First-principles data

Within PBEsol+DMFT, δ1-molybdenum mononitride (MoN) is found to have an electronic specific heat coefficient C_el/T of 3.028 mJ/(mol K²).
Within PBEsol+DMFT, RuCoCu2 in P4/mmm is found to have an electronic specific heat coefficient C_el/T of 42.56 mJ/(mol K²).
Within PBEsol+DMFT, hexagonal rhodium monoboride (RhB) is found to have an electronic specific heat coefficient C_el/T of 0.660 mJ/(mol K²).
Within PBEsol+DMFT, Y₂NiAg in Amm2 is found to have an electronic specific heat coefficient C_el/T of 6.168 mJ/(mol K²).
Within PBEsol+DMFT, Ni₉Cd₃CN₂ in P3̄m1 is found to have an electronic specific heat coefficient C_el/T of 30.49 mJ/(mol K²).
Ni₅SnSe₂ in I4/mmm was studied in PBEsol+DMFT, where its electronic specific heat coefficient C_el/T equals 14.672 mJ/(mol K²).
Pt₁₂CoNi₂ in I4/m was studied in PBEsol+DMFT, where its electronic specific heat coefficient C_el/T equals 101.80 mJ/(mol K²).
Mo in Im-3m (+0.8% biaxial strain in the (111) plane) was studied in PBEsol+DMFT, where its electronic specific heat coefficient C_el/T equals 1.551 mJ/(mol K²). When unstrained Mo (Im-3m) is measured, the Sommerfeld coefficient is 1.84 mJ/(mol K²).
LaScNi₂Ga₂ in P3̄m1 was studied in PBEsol+DMFT, where its electronic specific heat coefficient C_el/T equals 16.944 mJ/(mol K²).
Within PBEsol+DMFT, D022 VPt₃ in I4/mmm (+1% biaxial strain in the (100) plane) is found to have an electronic specific heat coefficient C_el/T of 17.604 mJ/(mol K²).
Within PBEsol+DMFT, Mo₃Pt₂Cu₃ in R32 is found to have an electronic specific heat coefficient C_el/T of 10.624 mJ/(mol K²).
NbGa₃ in I4/mmm (+0.8% uniaxial strain along [001]) was studied in PBEsol+DMFT, where its electronic specific heat coefficient C_el/T equals 1.856 mJ/(mol K²).
Cr₂CN in Ama2 was studied in PBEsol+DMFT, where its electronic specific heat coefficient C_el/T equals 6.672 mJ/(mol K²).
Within PBEsol+DMFT, NbHfB2 in Amm2 (remark: doubtful: differences from other cells or methods may come from unequal k-meshes, smearings or other settings) is found to have an electronic specific heat coefficient C_el/T of 3.420 mJ/(mol K²).
NiCu₂ in I4/mmm (-2.4% uniaxial strain along [110]) was studied in PBEsol+DMFT, where its electronic specific heat coefficient C_el/T equals 6.504 mJ/(mol K²).
Within PBEsol+DMFT, WCo₈(001) surface in I4/mmm (3.5 Å film) is found to have an electronic specific heat coefficient C_el/T of 193.86 mJ/(mol K²).
Co₆InSb in P4/mmm was studied in PBEsol+DMFT, where its electronic specific heat coefficient C_el/T equals 238.80 mJ/(mol K²).
Ba2CuO3 in C2/m was studied in PBEsol+DMFT, where its electronic specific heat coefficient C_el/T equals 1.968 mJ/(mol K²).
TiZn5 in P2/m was studied in PBEsol+DMFT, where its electronic specific heat coefficient C_el/T equals 7.662 mJ/(mol K²).
D019 Fe₃Ga in P6₃/mmc (+1.6% uniaxial strain along [0001], other dimensions held) was studied in PBEsol+DMFT, where its electronic specific heat coefficient C_el/T equals 85.32 mJ/(mol K²).
Within PBEsol+DMFT, BaSrCuO₃ in Pmmn (2 + 2 superlattice) is found to have an electronic specific heat coefficient C_el/T of 3.120 mJ/(mol K²).
ordered LaNiAs₀.₅P₀.₅ in Amm2 was studied in PBEsol+DMFT, where its electronic specific heat coefficient C_el/T equals 3.588 mJ/(mol K²).
Within PBEsol+DMFT, Ta₂NbC₃ in P4/nmm is found to have an electronic specific heat coefficient C_el/T of 4.140 mJ/(mol K²).
HfMoSe₂Te₂ in P3̄m1 (on the lattice of HfZrSe2Te2) was studied in PBEsol+DMFT, where its electronic specific heat coefficient C_el/T equals 5.136 mJ/(mol K²).
Fe₄AlSi₃ in P4/mmm (-1.6% biaxial strain in the (100) plane) was studied in PBEsol+DMFT, where its electronic specific heat coefficient C_el/T equals 8.864 mJ/(mol K²).
Within PBEsol+DMFT, MgHf₂Ni₂ in P4/mbm is found to have an electronic specific heat coefficient C_el/T of 7.850 mJ/(mol K²).
Within PBEsol+DMFT, BaFeCoP₂(100) surface in I4̄m2 (7.4 Å film) is found to have an electronic specific heat coefficient C_el/T of 19.995 mJ/(mol K²).
Within PBEsol+DMFT, Zr₂Fe₂Al in Immm (-3% uniaxial strain along [100]) is found to have an electronic specific heat coefficient C_el/T of 13.225 mJ/(mol K²).
Within PBEsol+DMFT, Mo₂Co₃Pt₂Ni in I4̄m2 is found to have an electronic specific heat coefficient C_el/T of 18.480 mJ/(mol K²).
NiSn₄ in P4/nbm was studied in PBEsol+DMFT, where its electronic specific heat coefficient C_el/T equals 5.980 mJ/(mol K²).
Within PBEsol+DMFT, Ti₄RhAu in P4/mmm is found to have an electronic specific heat coefficient C_el/T of 9.000 mJ/(mol K²).
LaCuO₃ in R3̄c (-1% uniaxial strain along [0001]) was studied in PBEsol+DMFT, where its electronic specific heat coefficient C_el/T equals 3.685 mJ/(mol K²).